DFT results

1. HgZn2Te3 (Cc), electrons: r2SCAN with spin–orbit coupling peak thermoelectric power factor per relaxation time at 300 K 1.0 ×10¹⁰ W/(m K² s), peak thermoelectric power factor per relaxation time at 600 K 5.5 ×10¹⁰ W/(m K² s), peak thermoelectric power factor per relaxation time at 900 K 19 ×10¹⁰ W/(m K² s)
2. Sr2P2S6 (P21/c), electrons: HSE06 with spin–orbit coupling (S²σ/τ)_max at T = 300 K subject to abs(S) ≥ 100 μV/K 10 ×10¹⁰ W/(m K² s)
3. tetragonal ScInAl$_{2}$N$_{4}$ (I-4): HSE06 hybrid DFT theoretical energy gap 3.75 eV
4. RbNa2ZrF8 (P2/m): HSE06 hybrid DFT maximum magnitude of the atomic-sphere moment μ(F) 0.48 μ_B
5. CsRbAl2S4 (C2), -2% uniaxial strain along [010]: r2SCAN meta-GGA lowest zone-center optical phonon frequency (negative if imaginary) 34.69 1/cm, average high-frequency dielectric constant 3.260, direction-averaged n(0) 1.806
6. hexagonal YbMnGe (P-62m): r2SCAN meta-GGA unscreened intraband plasma energy 0.93 eV, energy of the lowest-lying plasmon 15.41 eV, total solar absorptance of an opaque surface 52 %, light transmittance τ$_{v}$ of a 10 nm layer 23 %, interband ε$_{2}$ averaged over 800–2500 nm 20
7. tetragonal ZrCuGe (P4/nmm): r2SCAN meta-GGA elastic stiffness constant C$_{11}$ 239 GPa, elastic stiffness constant C$_{12}$ 92.5 GPa, elastic stiffness constant C$_{13}$ 98.8 GPa, elastic stiffness constant C$_{33}$ 240 GPa, elastic stiffness constant C$_{44}$ 81.0 GPa, elastic stiffness constant C$_{66}$ 121 GPa
8. cubic Sr$_{6}$TiO$_{8}$ (Fm-3m), La-on-Sr substitution (LaSr): r2SCAN with HSE06 band edges (remark: further charges may be stable; Its formation energy is below zero at every Fermi level, so either the crystal takes up this defect in bulk, or a competing phase that would limit it isn't listed) ZPL (h⁺ capture at q = 0) 3.63 eV, relaxation energy E$_{rel}$ (hole capture, initial charge 0) 1.14 eV, mean phonon energy ħω for hole capture at q = 0 54 meV, lower-bound Huang-Rhys factor for capture of a hole by the defect with charge 0 21.1, classical barrier for nonradiative hole capture in charge state 0 1.35 eV, luminescence band maximum for radiative capture of a hole by the defect with charge 0 2.48 eV